Simulation summary

Task: estimate the r²SCAN result for BeWN$_{2}$ (P6$_{3}$mc).
Answer: net magnetic moment μ 0.00 μ_B/atom

Q: What does r²SCAN with HSE06 band edges give for the Br$_\text{Se}$ defect in palladium(II) selenide (P4$_{2}$/mbc) (16i site at (0.11, 0.82, 0.22), under the growth conditions most favorable for the defect) (remark: further charges may be stable)?
A: The E$_{form}$ (E$_{F}$ at midgap) is 0.69 eV.

Task: estimate the r²SCAN result for the (010) surface of La8CoRuRh2 (P2/m) (ending in La2Rh over La2Ru).
Answer: work function 2.78 eV

Task: estimate the r²SCAN result for the 155Gd Mössbauer spectrum of Gd3NiAlS7 (P63).
Answer: isomer shift δ at the Gd site referred to a source embedded in SmPd$_{3}$ 0.57 mm/s, quadrupole coupling eQV_zz at the Gd site -5.13 mm/s, principal EFG component V$_{zz}$ at the Gd site -11.6 ×10²¹ V/m² and asymmetry parameter η of the Gd EFG tensor 0.36

Q: What does r²SCAN + spin-orbit coupling give for electrons in SrAlH5 (Pbcm)?
A: The Seebeck coefficient at 300 K and a carrier concentration of 1e+18 cm⁻³ is -466 μV/K, the Seebeck coefficient at 300 K and a carrier concentration of 1e+19 cm⁻³ is -272 μV/K and the Seebeck coefficient at 300 K and a carrier concentration of 1e+20 cm⁻³ is -103 μV/K.

Task: estimate the r²SCAN result for Zr$_{2}$As$_{2}$TeSe (Imm2).
Answer: mean Bader effective charge Q$_{B}$ of Zr 1.73 e, mean Bader effective charge Q$_{B}$ of As -0.85 e, mean Bader effective charge Q$_{B}$ of Te -0.75 e and mean Bader effective charge Q$_{B}$ of Se -1.00 e

Q: What does HSE give for Tl$_{2}$CuHgCl$_{6}$ (C2/m)?
A: The magnitude of the largest Cu magnetic moment within atomic spheres is 0.64 Bohr magnetons.

Q: What does r²SCAN give for Ca$_{3}$PtAg$_{2}$ (Cmmm)?
A: The interband ε$_{2}$ at 0.5 eV is 25, the interband ε$_{2}$ at 0.75 eV is 12, the interband ε$_{2}$ at 1 eV is 13, the interband ε$_{2}$ at 1.25 eV is 15, the interband ε$_{2}$ at 1.5 eV is 17 and the interband ε$_{2}$ at 2 eV is 8.5.